Task: estimate the r²SCAN result for FeIr2 (space group C2/m).
Answer: average Bader volume of Fe 9.5 Å³ and average Bader volume of Ir 15.6 Å³

Task: estimate the r²SCAN result for Ir2MoIn (space group P4/mmm).
Answer: average Bader volume of Ir 18.1 Å³, average Bader volume of Mo 12.4 Å³ and average Bader volume of In 14.4 Å³